| Crystal | Symmetry | System | Theory | γ_el [mJ/(mol K²)] |
|---|---|---|---|---|
| V₂HfSi₆ | C222, No. 21 | - | PBEsol+DMFT | 7.479 |
| CoGe | Pnma, No. 62 | (010) in-plane biaxial strain of -2% | PBEsol+DMFT | 5.106 |
| Ni₄La₆N₆Sb₃P | Amm2, No. 38 | - | PBEsol+DMFT | 13.84 |
| Rh₂Pd | Immm, No. 71 | - | PBEsol+DMFT | 15.825 |
| Zn₆NiMn | I4/mmm, No. 139 | under an applied pressure of 6 GPa | PBEsol+DMFT | 13.144 |
| Pb2TiBiSe6 | R-3 | - | PBEsol+DMFT | 11.18 |
| Ni5Ag3 | Fmmm | - | PBEsol+DMFT | 115.36 |
| NbW | - | (111) film, about 7 Å thick | PBEsol+DMFT | 4.992 |